Simulation summary

At the r²SCAN level, SrLaMgOsO6 (R3) shows a cell volume (hexagonal axes) of 369.9 Å³, a number of formula units Z of 3 and a volume per atom of 12.33 Å³. According to MACE-MPA-0 (machine-learned potential), ZrCo2Sb2 (P-3m1, no. 164) has a unit-cell volume of 93.72 Å³ and a number of formula units Z of 1. According to r²SCAN, TaMo3N6 (P63/mcm) has a unit cell volume (40 atoms) of 404.8 Å³ and a volume per atom of 10.12 Å³. At the r²SCAN level, CoFe3N4 (P-43m, no. 215) shows a unit cell volume of 84.96 Å³ and a number of atoms in the cell of 8. At the r2SCAN+rVV10 level, Na2CdSnBr6 (R3, no. 146) shows a volume of the unit cell (hexagonal axes, 30 atoms) of 899.4 Å³ and a volume per atom of 29.98 Å³. At the r2SCAN+D3(BJ) level, CsKOsO4 (I-4, no. 82) shows a cell volume V (Z = 2) of 351.0 Å³. At the r²SCAN level, Zr4PtN2 (Cmcm, no. 63) shows a unit cell volume (Z = 4) of 441.0 Å³ and a volume per atom of 15.75 Å³. According to r²SCAN, MoNb2AlC3 (R3m, no. 160) has a volume of the unit cell (hexagonal axes, 21 atoms) of 245.3 Å³ and a volume per atom of 11.68 Å³.